Calculated properties

crystal	symmetry	case	theory	remark	result
Mg2Zn3Al2	C2/m	-	r2SCAN+D4	-	density of states within about 0.2 eV of the Fermi level 0.286 states/eV per atom
MoPd₃	R3̄m, No. 166	-	LDA	-	density of states within about 0.2 eV of the Fermi level 0.981 states/eV per atom; mean Fermi velocity 4.068 10⁵ m/s
YZnAs	P-6m2	-	optB88-vdW	-	density of states within about 0.2 eV of the Fermi level 0.189 states/eV per atom; mean Fermi velocity 4.997 10⁵ m/s
Mo₂V₃	R3̄m, No. 166	-	r2SCAN	-	density of states within about 0.2 eV of the Fermi level 0.821 states/eV per atom
In2S2Te	Immm	on the lattice of Lu2S2Te	optB88-vdW	-	density of states within about 0.2 eV of the Fermi level 0.397 states/eV per atom
BaGeNiSn₂	I4mm, No. 107	-	r2SCAN	-	density of states within about 0.2 eV of the Fermi level 0.337 states/eV per atom; Drude plasma energy (mean over directions) 3.980 eV; Drude plasma energy (in the basal plane) 4.165 eV; Drude plasma energy (along c) 3.579 eV; resistivity times mean free path, ρλ (mean over directions) 20.54 10⁻¹⁶ Ω m²; resistivity times mean free path, ρλ (in the basal plane) 19.22 10⁻¹⁶ Ω m²
Ti4Mn3Fe	P4/mmm	+3% biaxial strain in the (100) plane, other dimensions held	PBEsol	-	density of states within about 0.2 eV of the Fermi level 1.005 states/eV per atom; energy relative to the unstrained cell 30.76 meV/atom; mean in-plane stress, positive in tension 12.51 GPa
Ge₂NbSi₄W₂	Fmm2, No. 42	ε = -2.25% along [010], all other strain components zero	r2SCAN	-	density of states within about 0.2 eV of the Fermi level 0.267 states/eV per atom; energy relative to the unstrained cell 11.38 meV/atom; uniaxial stress, positive in tension -11.76 GPa
CGe₂Si	Pmm2, No. 25	(001)-plane biaxial strain: -1.5%	optPBE-vdW	-	density of states within about 0.2 eV of the Fermi level 0.238 states/eV per atom; mean Fermi velocity 8.819 10⁵ m/s
HfSn₄Ti₅	P4/m, No. 83	+1.5% biaxial (001) strain at constant perpendicular cell length	r2SCAN	-	density of states within about 0.2 eV of the Fermi level 0.870 states/eV per atom; energy relative to the unstrained cell 7.052 meV/atom; mean in-plane stress, positive in tension 3.982 GPa
HfHg₂Zr₃	P4mm, No. 99	-	MS-B86bl	-	density of states within about 0.2 eV of the Fermi level 0.852 states/eV per atom
Al₂CaRu	P4/mmm, No. 123	at the lattice parameters of CaRuGa₂	optB88-vdW	-	density of states within about 0.2 eV of the Fermi level 0.380 states/eV per atom; mean Fermi velocity 4.416 10⁵ m/s
GaPt₂Sc₃	Immm, No. 71	+1% biaxial (010) strain at constant perpendicular cell length	PBEsol	-	density of states within about 0.2 eV of the Fermi level 0.553 states/eV per atom; energy relative to the unstrained cell 2.699 meV/atom; mean in-plane stress, positive in tension 2.500 GPa
GaN₂Ti	R3m, No. 160	-	HSE06	-	density of states within about 0.2 eV of the Fermi level 0.177 states/eV per atom
Ga₂La	P6/mmm, No. 191	[11̄00] axis strained uniaxially by -2%	r2SCAN	-	density of states within about 0.2 eV of the Fermi level 0.467 states/eV per atom; mean Fermi velocity 5.175 10⁵ m/s; energy relative to the unstrained cell 4.618 meV/atom; uniaxial stress, positive in tension -3.172 GPa
AlCuV	P4/nmm, No. 129	(100) face, thickness t = 7.6 Å	HSE06	-	density of states within about 0.2 eV of the Fermi level 0.282 states/eV per atom
GeO₄V	I4̄, No. 82	ε = -3% along [001], all other strain components zero	PBEsol	-	density of states within about 0.2 eV of the Fermi level 0.468 states/eV per atom; spin polarisation near the Fermi level 99.96 %; largest spin moment on one atom 0.739 μB; energy relative to the unstrained cell 2.505 meV/atom; uniaxial stress, positive in tension -1.344 GPa
TaNi6Cd	P4/mmm	-	PBEsol	-	density of states within about 0.2 eV of the Fermi level 0.872 states/eV per atom
La₃Mg₄Y	P4/mmm, No. 123	-	r2SCAN	doubtful	density of states within about 0.2 eV of the Fermi level 1.068 states/eV per atom
CuFeN	P4/nmm, No. 129	external pressure of 12 GPa	PBEsol	-	density of states within about 0.2 eV of the Fermi level 0.919 states/eV per atom; spin polarisation near the Fermi level -45.93 %; largest spin moment on one atom 1.359 μB
CuPt₂	C2/c, No. 15	-	rev-vdW-DF2	-	density of states within about 0.2 eV of the Fermi level 1.149 states/eV per atom
Co₂FeTi₂	Immm, No. 71	[001] axis strained uniaxially by -1%	PBEsol	-	density of states within about 0.2 eV of the Fermi level 1.208 states/eV per atom; spin polarisation near the Fermi level -18.93 %; largest spin moment on one atom 1.418 μB; energy relative to the unstrained cell 0.561 meV/atom; uniaxial stress, positive in tension -1.422 GPa
Ga₂NbV₂	P4/mbm, No. 127	ε = -2.4% along [110], all other strain components zero	HSE06	-	density of states within about 0.2 eV of the Fermi level 0.349 states/eV per atom; energy relative to the unstrained cell 8.918 meV/atom; uniaxial stress, positive in tension -8.307 GPa
Au7Cu	I4/mmm	-	BEEF-vdW	doubtful	density of states within about 0.2 eV of the Fermi level 0.273 states/eV per atom